| crystal | symmetry | case | functional | result | lab value |
|---|---|---|---|---|---|
| In₃Si₂H₂S₃ | P2₁/m | - | DD-RSH-CAM with spin-orbit coupling | calculated lowest direct band-to-band transition energy minus band gap in DD-RSH-CAM 0.00 eV | - |
| Bi₃TlO₄I₂ | Amm2 | - | r2SCAN meta-GGA | volume per atom 23 Å³/atom | - |
| Cs₄I₃Cl | Im-3m | - | DFT (PBE) | Debye temperature Θ_D from the average sound velocity 126.9 K | - |
| LiFeO3 | Fddd | - | r²SCAN+U | net magnetic moment μ 0.0 μB per atom | - |
| Mo₃W | P4/mmm | - | PET-MAD-S 1.6 (machine-learned potential) | volume per atom 16 Å³/atom | - |
| Fe2IrSi | P4/nmm | - | r2SCAN meta-GGA | E_form -0.4 eV atom⁻¹ | - |
| 2H-MoTe2 | P63/mmc | sheet, 1 layer | DFT-LDA | cleavage energy 0.2 J m-2 | - |
| IrTeI | P2₁/m | temperature: 300 | Boltzmann equation in r²SCAN+rVV10 | κ_l,avg (300 K, phonon BTE, r2SCAN) 9.87 W/m·K; lowest directional κ_L at 300 K (r2SCAN, phonon BTE) 0.86 W/m·K; max-to-min anisotropy ratio of the phonon thermal conductivity at 300 K from r²SCAN BTE calculations 19.59; average phonon linewidth-to-frequency ratio at 300 K from the Boltzmann transport equation with r2SCAN 0.6 %; proportion of κ_L due to wave-like phonon tunnelling at 300 K (Boltzmann equation, r2SCAN) 0.0 % | - |
| ZnBeS₂ | P-4m2 | -1.2% uniaxial strain along [100] | PET-OMAD-S (machine-learned potential) | volume per atom 16 Å³/atom | - |
| β-In2Se3 | R-3m | - | r2SCAN meta-GGA | calculated energy band gap 0.5 eV | band gap 1.31 eV (β) |
| OsTa | P4/mmm | - | DFT (PBE) | E_form -0.2 eV atom⁻¹ | - |
| InLi₄Na₂Sb | R-3m | - | MACE-MPA-0 (machine-learned potential) | E_form -0.4 eV atom⁻¹ | - |
| SnSi₂ | Imma | - | SevenNet-l3i5 (machine-learned potential) | volume per atom 25 Å³/atom | - |
| SrAsH | R3m | - | r2SCAN meta-GGA | volume per atom 22 Å³/atom | - |
| VHf₂S₆ | C2/m | sheet, 2 layers | PBE+D3(BJ) | cleavage energy 0.5 J m-2 | - |
| AlGaN₂ | P4/mmm | -1% uniaxial strain along [001] | HSE06@PBE | calculated energy band gap 2.4 eV | - |